Calculated properties

Q: What does r2SCAN+rVV10 give for Cu(100) with a Ca(100) overlayer, fit 2?
A: The W<sub>sep</sub> is 1.85 J m-2, the minimum interfacial distance is 2.63 angstrom and the work function of Ca minus that of Cu is -1.73 eV.

Q: What does r2SCAN+rVV10 give for P63/mmc Zr(0001) on Fd-3m Ag2MoO4(111) (remark: this method failed a lab check: work of separation)?
A: The W<sub>sep</sub> is 4.97 J m-2.

Task: estimate the r2SCAN+rVV10 result for AlInAs<sub>2</sub>(100) [zincblende (110)] with a monoclinic HfO<sub>2</sub>(111) overlayer.
Answer: W<sub>sep</sub> 1.15 J m-2, minimum interfacial distance 1.83 angstrom and interface dipole potential step ΔV -1.02 eV

Task: estimate the r2SCAN+rVV10 result for Cu<sub>3</sub>Au(100) with a Gd<sub>2</sub>BiO<sub>2</sub>(001) overlayer.
Answer: W<sub>sep</sub> 3.13 J m-2, minimum interfacial distance 3.09 angstrom and work function of Gd<sub>2</sub>BiO<sub>2</sub> minus that of Cu<sub>3</sub>Au -0.81 eV

Task: estimate the r2SCAN+rVV10 result for CaGeN<sub>2</sub>(110) with a TeO<sub>2</sub>(110) overlayer.
Answer: W<sub>sep</sub> 1.97 J m-2, minimum interfacial distance 1.89 angstrom and interface dipole potential step ΔV -0.0606 eV

Task: estimate the r2SCAN+rVV10 result for F-43m InAs(110) on I41/amd HfSiO4(100).
Answer: W<sub>sep</sub> 0.817 J m-2, minimum interfacial distance 2.28 angstrom and interface dipole potential step ΔV -0.0850 eV

Q: What does r2SCAN+rVV10 give for P42/nmc ZrO2(100) on I41/amd TiO2(112)?
A: The W<sub>sep</sub> is 1.21 J m-2, the minimum interfacial distance is 1.72 angstrom and the interface dipole potential step ΔV is -1.10 eV.

Q: What does r2SCAN+rVV10 give for CuInSe<sub>2</sub>(101) with a La<sub>2</sub>O<sub>2</sub>Se(0001) overlayer?
A: The W<sub>sep</sub> is 0.477 J m-2, the minimum interfacial distance is 1.90 angstrom and the interface dipole potential step ΔV is -1.12 eV.

Task: estimate the r2SCAN+rVV10 result for monoclinic Al<sub>2</sub>O<sub>3</sub>(100) with a CaZrO<sub>3</sub>(010) overlayer.
Answer: W<sub>sep</sub> 2.01 J m-2, minimum interfacial distance 1.91 angstrom and interface dipole potential step ΔV -1.06 eV

Q: What does r2SCAN+rVV10 give for K<sub>2</sub>Te(111) with a Ta<sub>2</sub>C(01-11) overlayer (remark: this method failed a lab check: work of separation)?
A: The W<sub>sep</sub> is 0.51 J m-2.

Task: estimate the r2SCAN+rVV10 result for the orthorhombic Ag2BaSnS4 (001)/cubic Tl2PtCl6 (100) interface.
Answer: W<sub>sep</sub> 0.333 J m-2, minimum interfacial distance 3.22 angstrom and interface dipole potential step ΔV 0.141 eV

Task: estimate the r2SCAN+rVV10 result for CsICl<sub>2</sub>(01-12) with a Cu<sub>3</sub>Sn(001) overlayer (remark: this method failed a lab check: work of separation).
Answer: W<sub>sep</sub> 0.685 J m-2

Q: What does r2SCAN+rVV10 give for Ba<sub>4</sub>Sb<sub>2</sub>O(001) with a hexagonal GaN(11-20) overlayer?
A: The W<sub>sep</sub> is 0.93 J m-2, the minimum interfacial distance is 2.74 angstrom and the interface dipole potential step ΔV is 0.83 eV.

Task: estimate the r2SCAN+rVV10 result for monoclinic MoO<sub>2</sub>(100) with a Mo<sub>5</sub>Ge<sub>3</sub>(101) overlayer, fit 2.
Answer: W<sub>sep</sub> 2.18 J m-2, minimum interfacial distance 1.97 angstrom and work function of Mo<sub>5</sub>Ge<sub>3</sub> minus that of MoO<sub>2</sub> 0.187 eV

Task: estimate the r2SCAN+rVV10 result for tetragonal PbTiO<sub>3</sub>(100) with a hexagonal CdS(10-10) overlayer.
Answer: W<sub>sep</sub> 0.691 J m-2, minimum interfacial distance 2.25 angstrom and interface dipole potential step ΔV 0.912 eV

Q: What does r2SCAN+rVV10 give for AlInN<sub>2</sub>(010) [wurtzite (10-10)] with a tetragonal MoO<sub>2</sub>(100) overlayer (remark: this method failed a lab check: work of separation)?
A: The W<sub>sep</sub> is 0.98 J m-2.